Calculations on Ag6AuGa (space group P4/mmm) with DFT-r2SCAN yield a bulk elastic modulus of 107 GPa.
Calculations on C22H20F12HgN4P2 (space group P-1) with r2SCAN+rVV10 yield a number of 2p electrons per carbon atom in filled states of 2.8, a carbon 2p band centre (filled states only, valence band top at zero) of -4.62 eV, a number of 3p electrons per phosphorus atom in filled states of 0.8, a phosphorus 3p band centre (filled states only, valence band top at zero) of -7.91 eV, a number of 2p electrons per fluorine atom in filled states of 5.6 and a fluorine 2p band centre (filled states only, valence band top at zero) of -4.77 eV.